Computed values

Q: What does r²SCAN give for InZr3S6 (P21/m)?
A: The Vzz at the In nucleus is -5.71 ×10²¹ V/m², the In-site field-gradient asymmetry parameter is 0.21, the magnitude of the In quadrupole coupling constant is 107 MHz and the highest ν_NQR(In) is 17.7 MHz.

Q: What does r²SCAN give for Pd4Cu3Ge (I4/mmm)?
A: The calculated bandgap energy is 0.00 eV.

Q: What does r2SCAN+U shifted to the HSE06 gap give for Na3Ni2RuO6 (C2/m)?
A: The calculated offset of the absorption onset above the band gap is 0.29 eV, the direct-transition absorption onset at α = 10 × 10⁴ cm⁻¹ is 2.24 eV, the coefficient of direct absorption for 589 nm light is 0.00 per μm and the maximum theoretical PV efficiency for a 0.5-micrometer-thick absorber (direct absorption only) is 16.5 %.

Task: estimate the r2SCAN+rVV10 result for C40H28MnN2O6 (P-1).
Answer: VBM offset between the two spin channels 0.93 eV and E_CBM(opposite spin) − E_CBM 0.04 eV

Task: estimate the r2SCAN+rVV10 result for Ibam V6Si5(110) on Fm-3m TaN(100).
Answer: work per unit area to separate the interface into two free surfaces 2.87 J/m^2, shortest interfacial contact distance 2.01 Å and contact potential difference Φ(V6Si5) − Φ(TaN) 1.79 eV

Q: What does HSE give for a random alloy of In0.25Al0.75N (P63mc)?
A: The calculated bandgap energy is 3.60 eV.

Task: estimate the r2SCAN + spin-orbit coupling result for p-type conduction in Na2S5 (Pnma).
Answer: maximum power factor per unit relaxation time (PF/τ) at 300 K 11 ×10¹⁰ W/(m K² s), maximum power factor per unit relaxation time (PF/τ) at 600 K 18 ×10¹⁰ W/(m K² s) and maximum power factor per unit relaxation time (PF/τ) at 900 K 22 ×10¹⁰ W/(m K² s)

Q: What does r²SCAN give for NbMoIr2 (P4/mmm)?
A: The 4d orbital population per Nb atom (occupied states) is 4.2, the band center ε_4d − EF of occupied Nb states is -2.85 eV, the 4d orbital population per Mo atom (occupied states) is 5.2, the band center ε_4d − EF of occupied Mo states is -2.65 eV, the 5d orbital population per Ir atom (occupied states) is 7.8 and the band center ε_5d − EF of occupied Ir states is -3.27 eV.